Within r2SCAN+rVV10, an iron substitutional on platinum in cubic PtTl2Cl6 in Fm-3m (sublattice concentration 1/4) is found to have a total spin magnetic moment of the cell of 4 μ_B and a max. atomic spin moment m_s of 3.533 μ_B.

Within HSE06, ThMgIr2H6 in R-3m is found to have a computed electronic band gap of 1.01 eV.